| Compound | Space group | Case | Theory | Remark | Result |
|---|---|---|---|---|---|
| Na2CaPbF8 | Pmmm | - | DFT-r2SCAN | - | distance to the convex hull 47 meV per atom; cohesive energy 4.12 eV/atom; D_calc 4.71 g/cc; ΔHf (incl. SOC) -2.922 eV/atom |
| NdCuS2 | P2_1/c | Nd-on-Cu antisite defect, defect formation energy minimized over growth conditions | r²SCAN with HSE06 band edges | - | formation energy at the VBM for charge state +2 1.25 eV |
| Zn2TeSe | Cm | neutral Te vacancy, under Te-rich growth conditions, 2a site at x = 0.68, y = 0, z = 0.54 | r²SCAN+rVV10 | - | energy of formation with atoms fixed at their unrelaxed positions 4.37 eV; ΔM_net 0.0 μ_B |
| Sc4RhTe | Pnma | - | DFT-r2SCAN | - | occupation n_5p per Te atom 4.6; EF-referenced center of mass of the occupied Te 5p partial DOS -4.49 eV |
| Y3AuIn3Ge2 | P-62m | - | DFT-r2SCAN | - | shear elastic modulus 27.0 GPa; Young's modulus 72.7 GPa; Poisson's ratio ν 0.35; D_calc 7.70 g/cc; bulk modulus 78.3 GPa; universal anisotropy factor AU 0.82 |
| MoCrCoIr | Pmmm | - | DFT-r2SCAN | - | interband imaginary permittivity ε″ at 0.5 eV 61; interband imaginary permittivity ε″ at 0.75 eV 41; interband imaginary permittivity ε″ at 1 eV 37; interband imaginary permittivity ε″ at 1.25 eV 41; interband imaginary permittivity ε″ at 1.5 eV 50; interband imaginary permittivity ε″ at 2 eV 42 |
| Sc4RhAu2Ag(10-10) slab | R-3m | 6.8 Å slab | r²SCAN+SOC | - | density of states N(E) averaged over approximately EF ± 0.2 eV 0.777 states/eV per atom |
| Mg(BF4)2 | C2/m | - | r²SCAN+rVV10 | - | bulk/shear modulus ratio 1.68; P-wave velocity VP 3.72 km/s; vt 2.14 km/s; average speed of sound 2.38 km/s; Debye temperature 316 K; glass limit of κ_lat 0.89 W/(m K) |
| NiPd5Al2 | Pbam | - | DFT-r2SCAN | - | Bader partial charge averaged over Ni sites 0.19 e; Bader partial charge averaged over Pd sites -0.77 e; Bader partial charge averaged over Al sites 1.84 e |
| LaZr2N4 | Pnma | - | DFT-r2SCAN | - | D_calc 6.54 g/cc; E_hull (compound itself excluded from the hull) 172 meV per atom; cohesive energy 6.45 eV/atom; DOS at the Fermi level 0.38 per eV per atom |
| Ti4Zn3Ga | Pmmm | - | DFT-r2SCAN | - | Ti 3d PDOS at EF (states/eV/Ti atom) 0.73; Zn 3d PDOS at EF (states/eV/Zn atom) 0.013; Ga 4s PDOS at EF (states/eV/Ga atom) 0.006; Ga 4p PDOS at EF (states/eV/Ga atom) 0.19 |
| Sm on GaN(10-10) | - | - | r²SCAN with HSE06 band edges | this method failed its lab check; 4f levels left out | n-type barrier height 0.68 eV; p-type barrier height 2.48 eV |